Within r²SCAN+rVV10 and r²SCAN, InS (indium monosulfide) (space group R3m) is found to have an electron–LO-phonon coupling constant αe of 0.358, a stabilisation energy of the electron polaron of 14 meV, a polaron mass for electrons of 0.19 m_e, an αh of 0.703, an Eb (hole polaron) of 27 meV and a polaronic hole mass of 0.45 m_e.